Ni2IrO4 [Immm] / a test of r2SCAN+U's magnetic order (no splitting calculated) (remark: not an altermagnet) / mean AM spin splitting at the HSE06 level 0.000 eV